{"formula": "francium indium chloride Fr₂InCl₄", "sg": "I4/mmm, No. 139", "xc": "r2SCAN+rVV10", "convex hull distance ΔE_hull [meV per atom]": 60, "DOS(E_F) [per eV per atom]": 0.12, "unenhanced Sommerfeld coefficient γ [mJ/(mol K²)]": 1.96, "ρ_calc [g/cm^3]": 4.67, "ΔH_f (incl. SOC) [eV per atom]": -1.862}
{"formula": "La2MgIr4Si3", "sg": "P-4m2", "xc": "r2SCAN", "convex hull distance ΔE_hull [meV per atom]": 35, "cohesive energy per atom [eV per atom]": 6.20, "DOS(E_F) [per eV per atom]": 0.65, "unenhanced Sommerfeld coefficient γ [mJ/(mol K²)]": 15.4, "ρ_calc [g/cm^3]": 10.63, "ΔH_f (incl. SOC) [eV per atom]": -0.981}
{"formula": "rubidium iridium nitride Rb₂IrN₂", "sg": "P-3m1, No. 164", "xc": "r2SCAN+rVV10", "convex hull distance ΔE_hull [meV per atom]": 95, "cohesive energy per atom [eV per atom]": 3.87, "DOS(E_F) [per eV per atom]": 0.18, "unenhanced Sommerfeld coefficient γ [mJ/(mol K²)]": 2.15, "ρ_calc [g/cm^3]": 5.36, "ΔH_f (incl. SOC) [eV per atom]": -0.081}
{"formula": "scandium copper germanide ScCuGe", "sg": "P6₃/mmc, No. 194", "xc": "r2SCAN", "convex hull distance ΔE_hull [meV per atom]": 56, "cohesive energy per atom [eV per atom]": 4.59, "DOS(E_F) [per eV per atom]": 0.35, "unenhanced Sommerfeld coefficient γ [mJ/(mol K²)]": 2.46, "ρ_calc [g/cm^3]": 6.08}
{"formula": "PdPt₇Cu₄ intermetallic", "sg": "P-3m1, No. 164", "xc": "r2SCAN", "convex hull distance ΔE_hull [meV per atom]": 19, "cohesive energy per atom [eV per atom]": 5.08, "DOS(E_F) [per eV per atom]": 0.92, "unenhanced Sommerfeld coefficient γ [mJ/(mol K²)]": 26.2, "ρ_calc [g/cm^3]": 16.87, "ΔH_f (incl. SOC) [eV per atom]": -0.123}
{"formula": "Ti2PdAu2", "sg": "Cmcm", "xc": "r2SCAN", "convex hull distance ΔE_hull [meV per atom]": 67, "cohesive energy per atom [eV per atom]": 4.57, "DOS(E_F) [per eV per atom]": 0.55, "unenhanced Sommerfeld coefficient γ [mJ/(mol K²)]": 6.50, "ρ_calc [g/cm^3]": 12.05, "ΔH_f (incl. SOC) [eV per atom]": -0.521}
{"formula": "Mg7Sn5", "sg": "C2/m", "xc": "r2SCAN", "convex hull distance ΔE_hull [meV per atom]": 134, "cohesive energy per atom [eV per atom]": 2.45, "DOS(E_F) [per eV per atom]": 0.28, "unenhanced Sommerfeld coefficient γ [mJ/(mol K²)]": 7.8, "ρ_calc [g/cm^3]": 4.08, "ΔH_f (incl. SOC) [eV per atom]": -0.095}
{"formula": "NiInSn₃ intermetallic", "sg": "C2/m, No. 12", "xc": "r2SCAN", "convex hull distance ΔE_hull [meV per atom]": 138, "cohesive energy per atom [eV per atom]": 3.35, "DOS(E_F) [per eV per atom]": 0.32, "unenhanced Sommerfeld coefficient γ [mJ/(mol K²)]": 3.75, "ρ_calc [g/cm^3]": 7.70, "ΔH_f (incl. SOC) [eV per atom]": 0.022}
{"formula": "Co₂Rh₃Ir₄ intermetallic", "sg": "C2/m, No. 12", "xc": "r2SCAN", "convex hull distance ΔE_hull [meV per atom]": 59, "cohesive energy per atom [eV per atom]": 6.00, "DOS(E_F) [per eV per atom]": 1.05, "unenhanced Sommerfeld coefficient γ [mJ/(mol K²)]": 22.23, "ρ_calc [g/cm^3]": 16.32, "ΔH_f (incl. SOC) [eV per atom]": 0.025}
{"formula": "BaAu5Ge2", "sg": "Immm", "xc": "r2SCAN", "convex hull distance ΔE_hull [meV per atom]": 48, "cohesive energy per atom [eV per atom]": 3.70, "DOS(E_F) [per eV per atom]": 0.30, "unenhanced Sommerfeld coefficient γ [mJ/(mol K²)]": 5.68, "ρ_calc [g/cm^3]": 12.27, "ΔH_f (incl. SOC) [eV per atom]": -0.338}
{"formula": "HfNb₂Ir intermetallic", "sg": "F-43m, No. 216", "xc": "r2SCAN", "convex hull distance ΔE_hull [meV per atom]": 97, "cohesive energy per atom [eV per atom]": 7.04, "DOS(E_F) [per eV per atom]": 0.78, "unenhanced Sommerfeld coefficient γ [mJ/(mol K²)]": 7.36, "ρ_calc [g/cm^3]": 13.35, "ΔH_f (incl. SOC) [eV per atom]": -0.465}
{"formula": "radium europium niobium oxide Ra₃EuNb₂O₉", "sg": "P-3m1, No. 164", "xc": "r2SCAN", "convex hull distance ΔE_hull [meV per atom]": 0.0, "cohesive energy per atom [eV per atom]": 6.14, "DOS(E_F) [per eV per atom]": 0.26, "unenhanced Sommerfeld coefficient γ [mJ/(mol K²)]": 9.0, "ρ_calc [g/cm^3]": 8.16, "ΔH_f (incl. SOC) [eV per atom]": -3.138}